Li2Hg2O2(O2) [P-1]
functional: G₀W₀@r2SCAN
least direct gap by G0W0 from r2SCAN: 2.31 eV
excess of the least direct gap over the band gap by G0W0 from r2SCAN: 0.03 eV